Task: estimate the DFT-r2SCAN result for orthorhombic Ti$_2$Zr (Cmcm).
Answer: shear modulus G 37.2 GPa, elastic modulus (E) 98.1 GPa, transverse contraction ratio 0.32, mass density 5.32 g/cm^3 and bulk modulus of elasticity 89.6 GPa

Q: What does r²SCAN+rVV10 give for trigonal Nb$_3$SBr$_6$Cl (P3m1)?
A: The shear modulus G is 20 GPa and the elastic modulus (E) is 51 GPa.

Task: estimate the DFT-r2SCAN result for tetragonal AlAg$_2$MgSr (I-4m2).
Answer: shear modulus G 14.7 GPa, elastic modulus (E) 40.3 GPa, transverse contraction ratio 0.37, mass density 5.04 g/cm^3, bulk modulus of elasticity 52.5 GPa and Ranganathan–Ostoja-Starzewski anisotropy index 1.3

Task: estimate the DFT-r2SCAN result for orthorhombic Sn$_3$SbAs$_4$ (Cmmm).
Answer: shear modulus G 39.4 GPa, elastic modulus (E) 99.9 GPa, transverse contraction ratio 0.27, mass density 6.73 g/cm^3, bulk modulus of elasticity 71.5 GPa and Ranganathan–Ostoja-Starzewski anisotropy index 0.89

Q: What does r²SCAN+U give for monoclinic CuMnC$_2$O$_6$ (P2$_1$/c)?
A: The shear modulus G is 49 GPa and the elastic modulus (E) is 128 GPa.

Q: What does r²SCAN+rVV10 give for Cs2AsTe3 (P21/c)?
A: The shear modulus G is 7 GPa and the elastic modulus (E) is 18 GPa.

Task: estimate the r²SCAN+U result for tetragonal CrBiSbO$_6$ (P4$_2$nm).
Answer: shear modulus G 84.3 GPa, elastic modulus (E) 219 GPa, transverse contraction ratio 0.30, mass density 7.23 g/cm^3, bulk modulus of elasticity 180 GPa and Ranganathan–Ostoja-Starzewski anisotropy index 1.6

Q: What does DFT-r2SCAN give for tetragonal Al$_3$Pd$_2$Rh (P4/mmm)?
A: The shear modulus G is 74.1 GPa, the elastic modulus (E) is 196 GPa, the transverse contraction ratio is 0.32, the mass density is 7.91 g/cm^3, the bulk modulus of elasticity is 184 GPa and the Ranganathan–Ostoja-Starzewski anisotropy index is 0.80.

Q: What does DFT-r2SCAN give for tetragonal Cs$_2$BaO$_4$ (I-42d)?
A: The shear modulus G is 13.3 GPa, the elastic modulus (E) is 34.8 GPa, the transverse contraction ratio is 0.31, the mass density is 4.84 g/cm^3, the bulk modulus of elasticity is 29.9 GPa and the Ranganathan–Ostoja-Starzewski anisotropy index is 0.15.

Task: estimate the DFT-r2SCAN result for monoclinic ZnS$_2$C$_2$N$_2$ (C2/m).
Answer: shear modulus G 10 GPa and elastic modulus (E) 26 GPa

Task: estimate the DFT-r2SCAN result for tetragonal ordered Sr$_{0.5}$Ca$_{0.5}$S (P4/nmm).
Answer: shear modulus G 38 GPa and elastic modulus (E) 93 GPa

Task: estimate the DFT-r2SCAN result for monoclinic Ga$_2$Au$_3$Y (C2/m).
Answer: shear modulus G 32.2 GPa, elastic modulus (E) 87.8 GPa, transverse contraction ratio 0.36, mass density 12 g/cm^3, bulk modulus of elasticity 107 GPa and Ranganathan–Ostoja-Starzewski anisotropy index 1.3

Q: What does DFT-r2SCAN give for Sc4Te4Se (I4/m)?
A: The shear modulus G is 36 GPa and the elastic modulus (E) is 89 GPa.

Task: estimate the r²SCAN+U+rVV10 result for MnN2F4 (C2/m).
Answer: shear modulus G 10.4 GPa, elastic modulus (E) 26.3 GPa, transverse contraction ratio 0.26, mass density 2.69 g/cm^3, bulk modulus of elasticity 11.6 GPa and Ranganathan–Ostoja-Starzewski anisotropy index 8.3

Task: estimate the DFT-r2SCAN result for triclinic InMnTl$_2$O$_6$ (P1).
Answer: shear modulus G 54.2 GPa, elastic modulus (E) 144 GPa, transverse contraction ratio 0.33, mass density 8.87 g/cm^3, bulk modulus of elasticity 129 GPa and Ranganathan–Ostoja-Starzewski anisotropy index 0.49

Task: estimate the r²SCAN+rVV10 result for triclinic LiC$_3$F$_{18}$P (P-1).
Answer: shear modulus G 3 GPa and elastic modulus (E) 7 GPa

Task: estimate the DFT-r2SCAN result for LaSnB12 (Fm-3m).
Answer: shear modulus G 107 GPa, elastic modulus (E) 264 GPa, transverse contraction ratio 0.24, mass density 4.43 g/cm^3, bulk modulus of elasticity 168 GPa and Ranganathan–Ostoja-Starzewski anisotropy index 1.7

Q: What does DFT-r2SCAN give for hexagonal Ir$_2$K$_3$H$_9$ (P6$_3$/mmc)?
A: The shear modulus G is 11 GPa and the elastic modulus (E) is 29 GPa.

Task: estimate the DFT-r2SCAN result for monoclinic Zn$_4$PdRh (C2/m).
Answer: shear modulus G 43.8 GPa, elastic modulus (E) 120 GPa, transverse contraction ratio 0.36, mass density 9.49 g/cm^3, bulk modulus of elasticity 147 GPa and Ranganathan–Ostoja-Starzewski anisotropy index 2.7

Q: What does DFT-r2SCAN give for MgRh3 (Imm2)?
A: The shear modulus G is 93.2 GPa, the elastic modulus (E) is 242 GPa, the transverse contraction ratio is 0.30, the mass density is 9.79 g/cm^3, the bulk modulus of elasticity is 203 GPa and the Ranganathan–Ostoja-Starzewski anisotropy index is 0.25.

Q: What does r²SCAN+U give for monoclinic MoFeLaCaO$_6$ (Pc)?
A: The shear modulus G is 76.4 GPa, the elastic modulus (E) is 201 GPa, the transverse contraction ratio is 0.31, the mass density is 5.82 g/cm^3, the bulk modulus of elasticity is 179 GPa and the Ranganathan–Ostoja-Starzewski anisotropy index is 0.14.

Q: What does r²SCAN+rVV10 give for triclinic C$_8$H$_8$BiCl$_3$N$_4$ (P-1)?
A: The shear modulus G is 6.1 GPa, the elastic modulus (E) is 16.1 GPa, the transverse contraction ratio is 0.33, the mass density is 2.56 g/cm^3, the bulk modulus of elasticity is 14.2 GPa and the Ranganathan–Ostoja-Starzewski anisotropy index is 3.4.

Q: What does r²SCAN+rVV10 give for triclinic TiY$_4$F$_{16}$ (P-1)?
A: The shear modulus G is 20 GPa and the elastic modulus (E) is 51 GPa.

Task: estimate the DFT-r2SCAN result for Mg2Zn2InNS4 (Pca21).
Answer: shear modulus G 30 GPa and elastic modulus (E) 80 GPa